Computed values

Task: estimate the PBEsol+DMFT result for HfNb3P2 in I4mm, #107.
Answer: electronic heat capacity coefficient γ 9.372 mJ/(mol K²)

Q: What does PBEsol+DMFT give for FeTi2Si2 in Immm?
A: The electronic heat capacity coefficient γ is 10.605 mJ/(mol K²).

Q: What does PBEsol+DMFT give for the (010) surface of Ir2MgRhY3Zn2 in Amm2, #38 (6.2 Å slab)?
A: The electronic heat capacity coefficient γ is 11.772 mJ/(mol K²).

Task: estimate the PBEsol+DMFT result for NbSi2Ta2Zr in Fmm2, #42.
Answer: electronic heat capacity coefficient γ 9.546 mJ/(mol K²)

Task: estimate the PBEsol+DMFT result for delta1-molybdenum mononitride (MoN).
Answer: electronic heat capacity coefficient γ 3.024 mJ/(mol K²)

Task: estimate the PBEsol+DMFT result for AuNiTe2 in R-3m, #166.
Answer: electronic heat capacity coefficient γ 7.120 mJ/(mol K²)

Task: estimate the PBEsol+DMFT result for As2CaFeRh in F222, #22.
Answer: electronic heat capacity coefficient γ 13.095 mJ/(mol K²)

Q: What does PBEsol+DMFT give for Heusler AlCo2Zr (in the ZrCo2Ga lattice)?
A: The electronic heat capacity coefficient γ is 21.716 mJ/(mol K²).

Q: What does PBEsol+DMFT give for orthorhombic NiGe in Pnma (+2.4% shear strain between [100] and [001])?
A: The electronic heat capacity coefficient γ is 1.452 mJ/(mol K²).

Q: What does PBEsol+DMFT give for GaIr2Ti8 in C2/m, #12?
A: The electronic heat capacity coefficient γ is 32.55 mJ/(mol K²).

Task: estimate the PBEsol+DMFT result for CrW2 in C2/m, #12.
Answer: electronic heat capacity coefficient γ 4.551 mJ/(mol K²)

Q: What does PBEsol+DMFT give for S2Se4Ti2Zr in C2/m, #12?
A: The electronic heat capacity coefficient γ is 0.549 mJ/(mol K²).

Task: estimate the PBEsol+DMFT result for Ag4FeHf5 in P4/mmm, #123.
Answer: electronic heat capacity coefficient γ 27.69 mJ/(mol K²)

Q: What does PBEsol+DMFT give for Cu2Pt2Ti in I4/mmm, #139?
A: The electronic heat capacity coefficient γ is 8.015 mJ/(mol K²).

Q: What does PBEsol+DMFT give for InNb3 in P6_3/mmc, #194?
A: The electronic heat capacity coefficient γ is 12.552 mJ/(mol K²).

Q: What does PBEsol+DMFT give for the (11-20) surface of Hf2N4TiZr in R-3m, #166 (4.7 Å slab)?
A: The electronic heat capacity coefficient γ is 12.288 mJ/(mol K²).